formula & space group & system & functional & remark & result \\
\hline
orthorhombic MgIr$_2$Zn$_3$ & No. 65 & - & r2SCAN & - & 450 nm reflectance 45 %; 550 nm reflectance 56 %; 633 nm reflectance 55 %; 650 nm reflectance 56 % \\
tetragonal CuPb$_2$Bi$_2$ & No. 100 & - & r2SCAN & - & mean atomic volume 27.8 A^3/atom \\
tetragonal WCo$_2$Cu & No. 139 & - & r2SCAN & - & ΔE$_f$ 0.18 eV/atom \\
trigonal Ca$_6$IrPt & No. 163 & - & r2SCAN & - & C$_{11}$ 42.1 GPa; C$_{12}$ 16.4 GPa; C$_{13}$ 18.2 GPa; C$_{33}$ 52.4 GPa; C$_{44}$ 16.2 GPa; C$_{15}$ -0.3 GPa \\
hexagonal MoC(11$\bar{2}$0)/rhombohedral La$_4$Ti$_3$O$_{12}$(0001) interface & - & - & r2SCAN+rVV10 with HSE06 band edges & this method failed a lab check: a barrier's change between two metals on one substrate & φ$_{Bn}$ 0.51 eV; φ$_{Bp}$ 3.98 eV \\
hexagonal Hf$_3$Fe$_2$Zn$_3$ & No. 189 & - & r2SCAN & - & DOS at the Fermi level 0.54 per eV per atom \\
trigonal Th$_2$N$_2$Se & No. 164 & at 300 K & r2SCAN & - & frequency at 50% cumulative lattice thermal conductivity 74 cm⁻¹; frequency at 90% cumulative lattice thermal conductivity 120 cm⁻¹ \\
tetragonal WOF$_4$ (tungsten oxytetrafluoride) & No. 79 & Va$_\text{F}$ & r2SCAN+rVV10 with HSE06 band edges & - & unpaired-electron count n$_{unp}$ at a net charge of +1 0.00; unpaired-electron count n$_{unp}$ at a net charge of 0 1 \\